Computed values

When the (10-11) surface plane of Ba3ZnTa2O9 [#164] (terminated by a half-occupied layer of ZnO2 over BaO) is calculated with DFT-r2SCAN, the outer atoms move out from slab middle (Zn) is -0.61 Å and the outer atoms move out from slab middle (O) is -0.33 Å. We ran r2SCAN+rVV10 on WMo3S8 [#187] (at a temperature of 300 K) and found that its cubic forces at classical thermal displacements percent of harmonic is 12, its four phonon percent of heat carrying phonons scattering is 3 and its tunnelling percent of conductivity is 0.00. We ran DFT-r2SCAN on AgCd2PaO6 [#12] and found that its calculated band gap is 1.56 eV. We ran DFT-r2SCAN on Th3P2N2 [#166] and found that its net magnetic moment is 0.00 μB/atom.